First-principles data

Compound; Method; Remark; Result
WTeS on Cu2WS4; r²SCAN+rVV10 with HSE06 band edges; this method failed a lab check: barrier for holes; E_v(Cu₂WS₄) - E_v(WTeS) -0.297 eV
CaI₂/PtSeS heterobilayer; r²SCAN+rVV10 with HSE06 band edges; this method failed a lab check: barrier for holes; E_v(PtSeS) - E_v(CaI₂) 0.389 eV
Mo₀.₂₅W₀.₇₅Se₂/MoSeS heterobilayer; r²SCAN+rVV10 with HSE06 band edges; this method failed a lab check: barrier for holes; E_v(MoSeS) - E_v(Mo₀.₂₅W₀.₇₅Se₂) -0.928 eV
InSe/GaS heterobilayer; r²SCAN+rVV10 with HSE06 band edges; this method failed a lab check: barrier for holes; E_v(GaS) - E_v(InSe) -0.381 eV
HfS₂/GaS heterobilayer; r²SCAN+rVV10 with HSE06 band edges; this method failed a lab check: barrier for holes; E_v(GaS) - E_v(HfS₂) 0.0489 eV
HfSSe/PtSeTe heterobilayer; r²SCAN+rVV10 with HSE06 band edges; "unreliable, as it has next to no gap; this method failed a lab check: barrier for holes"; E_v(PtSeTe) - E_v(HfSSe) 1.24 eV
Mo0.5W0.5S2 on ZrSeS; r²SCAN+rVV10 with HSE06 band edges; this method failed a lab check: barrier for holes; E_v(ZrSeS) - E_v(Mo₀.₅W₀.₅S₂) -0.154 eV
Mo0.25W0.75Se2 on SnSe2; r²SCAN+rVV10 with HSE06 band edges; this method failed a lab check: barrier for holes; E_v(SnSe₂) - E_v(Mo₀.₂₅W₀.₇₅Se₂) -1.139 eV
Sb₂Te₂Se/ZrNBr heterobilayer; r²SCAN+rVV10 with HSE06 band edges; this method failed a lab check: barrier for holes; E_v(ZrNBr) - E_v(Sb₂Te₂Se) -1.794 eV